## monoclinic bismuth(III) bromide [P21/c, No. 14]
r2SCAN+rVV10 results
conventional cell volume (16 atoms): 501.4 Å³

## L12 scandium trialuminide
SevenNet-0 (machine-learned potential) results
conventional cell volume: 69.86 Å³
number of formula units Z: 1